Simulation summary

Task: estimate the r²SCAN result for HfRh (space group Pm-3m).
Answer: cell volume 34.44 Å³ and number of atoms in the cell 2

Task: estimate the r2SCAN+rVV10 result for ScGe3As5 (space group P3m1).
Answer: unit-cell volume 1626 Å³ and number of atoms in the cell 72

Task: estimate the r²SCAN result for Ag2SnSbSe4 (space group P2/m).
Answer: volume of the conventional unit cell 187.3 Å³ and number of atoms in the cell 8

Task: estimate the r²SCAN result for LaNi₂Ge (space group P6₃/mmc).
Answer: conventional cell volume 144.4 Å³, number of atoms in the cell 8 and volume per atom 18.05 Å³

Task: estimate the HSE result for Li₃BiO₄ (space group I4̄3m).
Answer: conventional cell volume 649.9 Å³, number of atoms in the cell 64 and volume per atom 10.15 Å³

Task: estimate the r²SCAN result for CrWMoO₆ (space group P312).
Answer: cell volume V 94.41 Å³ and number of atoms in the cell 9

Task: estimate the LDA result for Si₂GeSn (space group Pmm2).
Answer: volume of the unit cell (4 atoms) 93.78 Å³ and volume per atom 23.45 Å³

Q: What does r2SCAN+rVV10 give for CsLa₃Al₂Si₂Te₂ (space group R3̄m)?
A: The volume of the unit cell (hexagonal axes) is 890.7 Å³ and the number of atoms in the cell is 30.

Task: estimate the LDA result for RbKAgAs (space group P2₁/m).
Answer: volume of the unit cell 229.8 Å³ and number of atoms in the cell 8

Task: estimate the optB86b-vdW result for WSe₂ (space group P6̄2c).
Answer: unit cell volume 1679 Å³ and number of formula units Z 26

Q: What does vdW-DF-cx give for L12 FePd₃?
A: The volume of the conventional unit cell is 56.48 Å³ and the number of atoms in the cell is 4.

Task: estimate the r²SCAN result for IrCo3Ag (space group R3m) (remark: doubtful).
Answer: cell volume (hexagonal axes, 15 atoms) 196.6 Å³ and volume per atom 13.11 Å³

Q: What does r²SCAN give for HfBi (space group Cmcm)?
A: The volume of the conventional unit cell (24 atoms) is 591.1 Å³.

Q: What does r2SCAN+rVV10 give for BiAuO(SO4) (space group C2/c)?
A: The conventional cell volume (64 atoms) is 1019 Å³ and the volume per atom is 15.92 Å³.

Q: What does MACE-MPA-0 (machine-learned potential) give for stishovite (SiO₂) (space group P4₂/mnm)?
A: The unit cell volume (6 atoms) is 48.73 Å³.

Task: estimate the GGA-PBE result for ZrO2 (space group P42/nmc).
Answer: unit cell volume 69.22 Å³, number of formula units Z 2 and volume per atom 11.54 Å³

Task: estimate the r2SCAN+U result for VF₂ (space group Pmn2₁).
Answer: unit cell volume (Z = 8) 306.5 Å³

Q: What does optB86b-vdW give for TlPd₅As (space group P4/mmm)?
A: The volume of the unit cell is 115.8 Å³ and the number of atoms in the cell is 7.

Q: What does HSE give for Zn₃HgSn₈ (space group Pm3̄m)?
A: The volume of the unit cell (12 atoms) is 314.4 Å³.

Q: What does MACE-MPA-0 (machine-learned potential) give for KInCu2O4 (space group Amm2)?
A: The unit cell volume is 214.2 Å³ and the number of formula units Z is 2.

Task: estimate the r²SCAN result for CoRu3 (space group P63/mmc).
Answer: unit-cell volume 102.2 Å³ and number of formula units Z 2

Task: estimate the GGA-PBEsol result for Fe2Pd8Al (space group C2/m).
Answer: unit cell volume (22 atoms) 308.7 Å³

Task: estimate the GGA-PBEsol result for MgCd₂Hg₂S₅ (space group R3m).
Answer: conventional cell volume (hexagonal axes) 735.5 Å³ and number of formula units Z 3

Q: What does r2SCAN+U+rVV10 give for FeScSb2O6 (space group P21/c)?
A: The unit cell volume (80 atoms) is 1114 Å³.